| Compound | Space group | Method | Superconducting Tc for a Coulomb pseudopotential of 0.10 [K] | Superconducting Tc for a Coulomb pseudopotential of 0.16 [K] |
|---|---|---|---|---|
| hafnium molybdenum arsenide HfMoAs | P6̄2m, #189 | r2SCAN meta-GGA | 0.35 | 0.00 |